Simulation summary

Task: estimate the r²SCAN result for NiV4S8 (space group C2/m) (remark: has imaginary modes; may be too low, without LO-TO splitting).
Answer: highest phonon frequency ω_max 436 cm^-1

Q: What does r²SCAN+rVV10 give for K8SnSb4 (space group Fd-3m)?
A: The highest phonon frequency ω_max is 167 cm^-1, the frequency of the highest longitudinal optical (LO) mode at the Γ point is 167 cm^-1, the phonon band center is 96 cm^-1, the Debye temperature from the mean lattice vibrational frequency is 185 K, the width of the largest phonon bandgap is 0 cm^-1 and the ZPVE is 17.9 meV per atom.

Q: What does r²SCAN give for NaBaSc(BO3)2 (space group R-3)?
A: The highest phonon frequency ω_max is 1384 cm^-1, the frequency of the highest longitudinal optical (LO) mode at the Γ point is 1384 cm^-1, the phonon band center is 465 cm^-1, the Debye temperature from the mean lattice vibrational frequency is 892 K, the width of the largest phonon bandgap is 191 cm^-1 and the ZPVE is 86.5 meV per atom.

Task: estimate the r²SCAN+rVV10 result for CsPr2Ag3Te5 (space group Cmcm).
Answer: highest phonon frequency ω_max 163 cm^-1, frequency of the highest longitudinal optical (LO) mode at the Γ point 163 cm^-1, phonon band center 89 cm^-1, Debye temperature from the mean lattice vibrational frequency 170 K, width of the largest phonon bandgap 0 cm^-1 and ZPVE 16.5 meV per atom

Task: estimate the r²SCAN result for TaN (space group I41md).
Answer: highest phonon frequency ω_max 615 cm^-1, phonon band center 379 cm^-1, Debye temperature from the mean lattice vibrational frequency 726 K, width of the largest phonon bandgap 228 cm^-1, ZPVE 70.4 meV per atom and isochoric specific heat capacity (298 K) 0.190 J/(g K)

Task: estimate the r²SCAN+U result for SrMo3O6(PO4)2 (space group P21/m).
Answer: highest phonon frequency ω_max 1213 cm^-1, frequency of the highest longitudinal optical (LO) mode at the Γ point 1213 cm^-1, phonon band center 449 cm^-1, Debye temperature from the mean lattice vibrational frequency 861 K, width of the largest phonon bandgap 42 cm^-1 and ZPVE 83.5 meV per atom

Task: estimate the r²SCAN result for RbBiF6 (space group R-3).
Answer: highest phonon frequency ω_max 582 cm^-1, frequency of the highest longitudinal optical (LO) mode at the Γ point 582 cm^-1, phonon band center 234 cm^-1, Debye temperature from the mean lattice vibrational frequency 449 K, width of the largest phonon bandgap 256 cm^-1 and ZPVE 43.5 meV per atom

Task: estimate the r²SCAN result for WRh3 (space group P63/mmc).
Answer: highest phonon frequency ω_max 262 cm^-1, phonon band center 173 cm^-1, Debye temperature from the mean lattice vibrational frequency 332 K, width of the largest phonon bandgap 0 cm^-1, ZPVE 32.2 meV per atom and isochoric specific heat capacity (298 K) 0.190 J/(g K)

Q: What does r²SCAN+U give for YCoTeO6 (space group P-31c)?
A: The highest phonon frequency ω_max is 747 cm^-1, the phonon band center is 412 cm^-1, the Debye temperature from the mean lattice vibrational frequency is 790 K, the width of the largest phonon bandgap is 96 cm^-1, the ZPVE is 76.5 meV per atom and the isochoric specific heat capacity (298 K) is 0.430 J/(g K).

Q: What does r²SCAN give for orthorhombic NaBF4?
A: The highest phonon frequency ω_max is 1182 cm^-1, the frequency of the highest longitudinal optical (LO) mode at the Γ point is 1182 cm^-1, the phonon band center is 414 cm^-1, the Debye temperature from the mean lattice vibrational frequency is 795 K, the width of the largest phonon bandgap is 237 cm^-1 and the ZPVE is 77.0 meV per atom.

Q: What does r²SCAN give for Ba2CuPO (space group P21/m)?
A: The highest phonon frequency ω_max is 419 cm^-1, the frequency of the highest longitudinal optical (LO) mode at the Γ point is 419 cm^-1, the phonon band center is 158 cm^-1, the Debye temperature from the mean lattice vibrational frequency is 304 K, the width of the largest phonon bandgap is 24 cm^-1 and the ZPVE is 29.5 meV per atom.

Task: estimate the r²SCAN+rVV10 result for C8H9F8N4NiSb (space group P4/nmm).
Answer: highest phonon frequency ω_max 3244 cm^-1, phonon band center 887 cm^-1, Debye temperature from the mean lattice vibrational frequency 1702 K, width of the largest phonon bandgap 1552 cm^-1, ZPVE 165.0 meV per atom and isochoric specific heat capacity (298 K) 0.762 J/(g K)

Q: What does r²SCAN+rVV10 give for MgCdSe2 (space group Pmc21)?
A: The highest phonon frequency ω_max is 325 cm^-1, the frequency of the highest longitudinal optical (LO) mode at the Γ point is 325 cm^-1, the phonon band center is 158 cm^-1, the Debye temperature from the mean lattice vibrational frequency is 303 K, the width of the largest phonon bandgap is 72 cm^-1 and the ZPVE is 29.3 meV per atom.

Task: estimate the r²SCAN+U result for Ge2V2O7 (space group C2/c).
Answer: highest phonon frequency ω_max 947 cm^-1, frequency of the highest longitudinal optical (LO) mode at the Γ point 946 cm^-1, phonon band center 410 cm^-1, Debye temperature from the mean lattice vibrational frequency 787 K, width of the largest phonon bandgap 105 cm^-1 and ZPVE 76.3 meV per atom

Task: estimate the r²SCAN result for Li2CdSiO4 (space group Pnma).
Answer: highest phonon frequency ω_max 997 cm^-1, frequency of the highest longitudinal optical (LO) mode at the Γ point 997 cm^-1, phonon band center 436 cm^-1, Debye temperature from the mean lattice vibrational frequency 837 K, width of the largest phonon bandgap 188 cm^-1 and ZPVE 81.1 meV per atom

Q: What does r²SCAN give for CaRuO4 (space group I41/amd)?
A: The highest phonon frequency ω_max is 888 cm^-1, the phonon band center is 331 cm^-1, the Debye temperature from the mean lattice vibrational frequency is 635 K, the width of the largest phonon bandgap is 403 cm^-1, the ZPVE is 61.6 meV per atom and the isochoric specific heat capacity (298 K) is 0.574 J/(g K).